Compound & Symmetry & Theory & Result \\
\hline
GaHgSe$_2$ & I$\bar{4}$2m, no. 121 & MACE-MPA-0 (machine-learned potential) & cell volume V 430.7 Å³; number of atoms in the cell 16 \\
Pb$_3$O$_2$S & P$\bar{3}$m1, no. 164 & MACE-MPA-0 (machine-learned potential) & volume of the conventional unit cell (Z = 1) 125.0 Å³; volume per atom 20.84 Å³ \\
BeLi$_2$Ge & Imm2, no. 44 & DFT-HSE06 & cell volume V (8 atoms) 97.83 Å³ \\
MoV$_5$Ge$_2$ & P$\bar{4}$m2, no. 115 & DFT-r2SCAN & unit cell volume (Z = 1) 108.5 Å³; volume per atom 13.56 Å³ \\
P$_2$Se$_3$ & P$\bar{3}$m1, no. 164 & r²SCAN+D3(BJ) & unit cell volume 104.7 Å³; number of formula units Z 1 \\
Ca2ZrRuO6 & I4/m & SevenNet-0 (machine-learned potential) & unit cell volume 254.5 Å³; number of atoms in the cell 20 \\
Mg$_3$K$_2$Cs$_2$F$_{10}$ & I4/mmm, no. 139 & DFT-r2SCAN & unit cell volume 508.3 Å³; number of atoms in the cell 34 \\
Sn$_2$AuBaGe & I4mm, no. 107 & DFT-PBEsol & cell volume V 256.4 Å³; number of formula units Z 2 \\
InAl$_2$N$_3$ & I4/mmm, no. 139 & DFT (LDA) & volume of the unit cell 117.4 Å³; number of formula units Z 2; volume per atom 9.783 Å³ \\
β-SnLi & - & DFT-r2SCAN & unit cell volume 507.8 Å³; number of atoms in the cell 24 \\
L21 VRu$_2$Ge & - & r²SCAN+D4 & volume of the unit cell (Z = 4) 212.8 Å³ \\
U$_3$Pa$_3$LiS$_8$ & R$\bar{3}$m, no. 166 & DFT-r2SCAN & volume of the unit cell (hexagonal axes, Z = 3) 1020 Å³ \\
CuTiZr$_2$ & P4/mmm, no. 123 & AM05 & unit cell volume 72.50 Å³; number of atoms in the cell 4 \\
Cr$_2$La$_3$N$_6$ & C2/m, no. 12 & DFT-r2SCAN & unit-cell volume 598.0 Å³; number of formula units Z 4 \\
LaB$_6$ & Pm$\bar{3}$m, no. 221 & DFT-PBE & conventional cell volume 71.75 Å³; number of atoms in the cell 7 \\
Mn3FeGe2 & Ibam & DFT-r2SCAN & unit cell volume (Z = 4) 349.7 Å³ \\